formula  symmetry  method  remark  result
CsRbHfO3  C2/c  r2SCAN shifted to the HSE06 gap  -  n(0) 1.76; high-frequency dielectric constant 3.10; refractive index n (λ = 589 nm) 1.79; birefringence in the long-wavelength limit 0.056; Δn(589 nm) 0.058; Abbe coefficient 43
LaNi<sub>2</sub>Al<sub>9</sub>  I4<sub>1</sub>/amd  r2SCAN meta-GGA  -  V<sub>zz</sub>(La) -2.73 ×10²¹ V/m²; La-site field-gradient asymmetry parameter 0.00; magnitude of C<sub>Q</sub>(La) 13.6 MHz; highest nuclear quadrupole resonance frequency of lanthanum 2.91 MHz; V<sub>zz</sub>(Ni) -0.68 ×10²¹ V/m²; Ni-site field-gradient asymmetry parameter 0.31
amorphous Sb32As21Te47  -  r2SCAN+rVV10  a learned potential made the glass; its conductivities tend to be high  Cahill minimum lattice thermal conductivity at 300 K 0.26 W m⁻¹ K⁻¹; glass-limit thermal conductivity from Cahill's formula for T ≫ Θ<sub>D</sub> 0.27 W m⁻¹ K⁻¹; v<sub>L</sub> 2.36 km s⁻¹; shear sound velocity 1.27 km s⁻¹
ZnTi6N4  Cmcm  r2SCAN meta-GGA  -  (ρλ)_max (worst transport axis) 29.7 ×10⁻¹⁶ Ω m²